Formula, Space group, Theory, Remark, Result
Rb2NiBr5, "I4mm, no. 107", PBEsol, -, unit cell volume 521.0 Å³; number of atoms in the cell 16; volume per atom 32.56 Å³
K2Ni4TeSe3, "Amm2, no. 38", HISS, doubtful: it relaxed to a cell whose proportions differ from the given one's by over 8%, unit cell volume 441.0 Å³; number of atoms in the cell 20
Sc5W2AlB8C2, "P-6m2, no. 187", r²SCAN+rVV10, -, unit cell volume 195.8 Å³; number of formula units Z 1
sphalerite-type ZnTe, -, PBE, -, unit cell volume (Z = 4) 239.4 Å³
rhombohedral Sb2Te3, R-3m, rev-vdW-DF2, -, "unit cell volume (hexagonal axes, Z = 3) 490.2 Å³; volume per atom 32.68 Å³"
LiPSe2, Cc, PET-OMAD-S+D3(BJ) (machine-learned potential), -, unit cell volume (16 atoms) 292.5 Å³
Li2Mn5Ga5, P-3m1, r2SCAN, -, unit cell volume (Z = 1) 173.3 Å³; volume per atom 14.44 Å³
AgCuSc2S4, "I-42m, no. 121", HISS, -, unit cell volume (Z = 2) 361.7 Å³
Rb2PbBr3Cl, "Immm, no. 71", r²SCAN+rVV10, -, unit cell volume (14 atoms) 560.4 Å³
Al2GeS, "I-42d, no. 122", r2SCAN, -, unit cell volume 349.3 Å³; number of atoms in the cell 16
Sc2InAlN4, "Pmmm, no. 47", MACE-MPA-0 (machine-learned potential), -, unit cell volume 89.76 Å³; number of formula units Z 1
LaCuO3, R-3c, HSE06, -, "unit cell volume (hexagonal axes, Z = 6) 342.5 Å³"